DFT results

SrPtO3 in Cmcm / DFT (r2SCAN) / density: 8.82 g/cm3 / energy above the convex hull of competing phases: -11 meV per atom / E_coh per atom: 4.92 eV/atom
Na2TiNiH6 in P4/mmm / r2SCAN+rVV10 / density: 2.86 g/cm3 / energy above the convex hull of competing phases: 169 meV per atom / E_coh per atom: 2.80 eV/atom / DOS at the Fermi level: 0.16 per eV per atom
HfTeSe in P3m1 / r2SCAN+rVV10 / density: 7.59 g/cm3 / energy above the convex hull of competing phases: 8 meV per atom
HfV2N3 in P-3m1 / DFT-PBEsol / density: 9.445 g/cm3 / mean nearest-neighbour (NN) spacing: 2.095 angstrom / lattice parameter a: 3.014 angstrom / c lattice constant: 7.204 angstrom / average distance from the V site to its 6 nearest neighbors: 2.077 angstrom
NbPN3 in C2/c / DFT (r2SCAN) / density: 5.25 g/cm3 / energy above the convex hull of competing phases: 32 meV per atom / E_coh per atom: 5.60 eV/atom / DOS at the Fermi level: 0.15 per eV per atom
EuTeS3 in P21/m / r2SCAN+D3 / density: 4.95 g/cm3 / energy above the convex hull of competing phases: 86 meV per atom / DOS at the Fermi level: 0.53 per eV per atom
ScTcSi in Pnma / DFT (r2SCAN) / density: 5.92 g/cm3 / energy above the convex hull of competing phases: -70 meV per atom / E_coh per atom: 5.77 eV/atom / DOS at the Fermi level: 0.44 per eV per atom
Rb2NaTaS4 in C2 / r2SCAN+rVV10 / density: 3.36 g/cm3 / energy above the convex hull of competing phases: 72 meV per atom / E_coh per atom: 4.31 eV/atom
TiCoRhSi in F-43m / r2SCAN+rVV10 / density: 7.72 g/cm3 / energy above the convex hull of competing phases: 41 meV per atom / E_coh per atom: 5.93 eV/atom / DOS at the Fermi level: 0.11 per eV per atom
KVO(BO3) in P-6 / DFT (r2SCAN) / density: 3.14 g/cm3 / energy above the convex hull of competing phases: 105 meV per atom / E_coh per atom: 5.78 eV/atom / DOS at the Fermi level: 0.11 per eV per atom
Rb2IrTe2 in Immm / DFT (r2SCAN) / density: 5.82 g/cm3 / energy above the convex hull of competing phases: 170 meV per atom / E_coh per atom: 3.30 eV/atom / DOS at the Fermi level: 0.30 per eV per atom
RbSrCl3 in P4/mmm / r2SCAN+rVV10 / density: 2.96 g/cm3 / energy above the convex hull of competing phases: 114 meV per atom / E_coh per atom: 3.92 eV/atom
CeRhPt2 in P4/mmm / DFT (r2SCAN) / density: 15.20 g/cm3 / E_coh per atom: 6.12 eV/atom / DOS at the Fermi level: 0.81 per eV per atom
Pa3Pt2P3 in R3m / DFT (r2SCAN) / density: 12.27 g/cm3 / energy above the convex hull of competing phases: 22 meV per atom / E_coh per atom: 6.33 eV/atom
Li2CaCo2N2 in Cmmm / DFT (r2SCAN) / density: 3.78 g/cm3 / energy above the convex hull of competing phases: -11 meV per atom / E_coh per atom: 3.98 eV/atom
NdIr2B2 in Fddd / DFT-PBE / density: 12.04 g/cm3 / energy above the convex hull of competing phases: -96 meV per atom / DOS at the Fermi level: 0.44 per eV per atom
CsC4Bi in P-3m1 / DFT-PBEsol / density: 5.01 g/cm3 / DOS at the Fermi level: 0.16 per eV per atom
ThMnAsN in P4/nmm / r2SCAN+rVV10 / density: 8.34 g/cm3 / E_coh per atom: 5.90 eV/atom
CsTl4F5 in C2/m / DFT (r2SCAN) / density: 7.62 g/cm3 / E_coh per atom: 3.37 eV/atom
CaBr2 in P-31m / r2SCAN+rVV10 / density: 3.47 g/cm3 / E_coh per atom: 4.01 eV/atom [measured: CaBr2 (Pnnm): cohesive energy 257.3 kcal/mol, or 3.719 eV per atom; CaBr2 (orthorhombic, Pnnm): density 3.353 g/cm³ (298 K)]
Sc3Ti2Sn3 in P63/mcm / DFT-PBE / density: 5.66 g/cm3 / energy above the convex hull of competing phases: -21 meV per atom / E_coh per atom: 4.63 eV/atom / DOS at the Fermi level: 1.01 per eV per atom
TiMn2N in P4/mmm / r2SCAN+rVV10 / density: 6.26 g/cm3 / energy above the convex hull of competing phases: 51 meV per atom / E_coh per atom: 5.12 eV/atom / DOS at the Fermi level: 0.57 per eV per atom
LiBa2NiO4 in I-4 / r2SCAN+U / density: 5.54 g/cm3 / energy above the convex hull of competing phases: 137 meV per atom
Ca2AlNbO6 in P21/c / DFT (r2SCAN) / density: 4.44 g/cm3 / energy above the convex hull of competing phases: -26 meV per atom / E_coh per atom: 6.41 eV/atom